Calculated properties

InAlSb2 (space group P3m1), (11-20) face, film 4.5 angstroms in thickness | revPBE | surface electron affinity 3.39 eV
In2GaP2Sb (space group P3m1), (11-20) face, film 6.4 angstroms in thickness | DFT (PBE) | surface electron affinity 4.48 eV
antifluorite Li2O, (111) face, film 10.6 angstroms in thickness | PBE+D3(BJ) | surface electron affinity 0.96 eV
Mo2S3Se (space group P2_1/m), atomically thin sheet, thickness of 2 layers | DFT-LDA | surface electron affinity 4.24 eV
wurtzite AlN, (10-10) face, film 5.4 angstroms in thickness | PBE0@PBE | surface electron affinity 2.47 eV [experiment: AlN (wurtzite, P63mc): surface electron affinity = 1.9 eV (298 K)]
GeAsSe (space group Pnna), sheet, 2 layers | PBE+D3(BJ) | surface electron affinity 3.93 eV
MgTiN2 (space group Pnma), (001) surface, 7.1 Å film | PBE+rVV10L | surface electron affinity 2.83 eV
Ge4SSeTe2 (space group Cm), (010) face, film 10.0 angstroms in thickness | DFT (PBE) | surface electron affinity 4.00 eV
zinc-blende GaSb (space group F-43m), (110) surface, 17.3 Å film | DFT (PBEsol) | surface electron affinity 4.09 eV [experiment: surface electron affinity = 4.06 eV (single crystal, (110) face, photoelectric threshold minus gap)]
PbCl2 (space group Fm-3m), (110) face, film 12.2 angstroms in thickness | HSE06 hybrid DFT | surface electron affinity 2.98 eV
Sb2SeTe2 (space group Pm), atomically thin sheet, thickness of 2 layers | PBE+D3(BJ) (remark: doubtful) | surface electron affinity 4.60 eV
AgInTe2 (space group R3m), (11-20) face, film 4.6 angstroms in thickness | DFT (PBEsol) | surface electron affinity 3.88 eV
Nb2HfO6 (space group P4_2/mnm), (001) face, film 9.0 angstroms in thickness | HSE06 hybrid DFT (remark: doubtful: the cells may differ in a second way, such as a distortion that only some of them made, so their differences needn't come from the stated change) | surface electron affinity 3.14 eV
half-Heusler LiZnN, (110) face, film 5.2 angstroms in thickness | HSE06@PBE | surface electron affinity 3.31 eV
MnSeO3 (space group Pnma), (100) surface, 6.0 Å film | DFT (PBEsol) (remark: not the ground state) | surface electron affinity 4.32 eV
Li3PS2Se2 (space group P-421m), (100) surface, 9.2 Å film | r2SCAN meta-GGA | surface electron affinity 3.86 eV
WZ AlAs, (10-10) face, film 3.5 angstroms in thickness | PBE+D3(BJ) | surface electron affinity 2.99 eV [experiment: AlAs (F-43m): surface electron affinity = 3.5 eV (approximate value)]
4H-SiC (space group P63mc), (10-10) surface, 5.3 Å film, hydrogen-capped | DFT (PBEsol) | surface electron affinity 2.05 eV
SnSiO4 (space group C2221), (110) surface, 15.3 Å film | r²SCAN+D3(BJ) | surface electron affinity 5.51 eV
6H-ZnS (space group P63mc), (10-10) surface, 11.1 Å film | HSE06@PBE | surface electron affinity 3.91 eV [experiment: ZnS (phase not stated): surface electron affinity = 3.82 eV (300 K)]
GaP, film, in (11-20) orientation,, roughly 8 Å in thickness, outermost P sites occupied by Sb | r²SCAN+rVV10 | electron affinity 3.74 eV
Sb2O2BrI (space group P4mm), atomically thin sheet, thickness of 2 layers | RPBE+D3 (remark: doubtful) | surface electron affinity 6.13 eV
Mg2Pb, (110) film, about 10 Å thick | r2SCAN meta-GGA | electron affinity 3.65 eV
MnP2GeSe6 (space group C2), atomically thin sheet, thickness of 2 layers | rev-vdW-DF2 | surface electron affinity 4.61 eV